| crystal | space group | theory | result |
|---|---|---|---|
| orthorhombic NiBaC | Pnma, no. 62 | r2SCAN meta-GGA | cell volume 264.2 Å³; number of formula units Z 4; volume per atom 22.02 Å³ |
| 2H delafossite copper aluminum oxide | - | r2SCAN meta-GGA | unit cell volume (Z = 2) 79.20 Å³ |
| C22H18O8Zn | C2 | r2SCAN+rVV10 | cell volume 969.2 Å³; number of formula units Z 2 |
| LaSi3N5 | P212121 | r2SCAN meta-GGA | volume of the unit cell (36 atoms) 427.3 Å³; volume per atom 11.87 Å³ |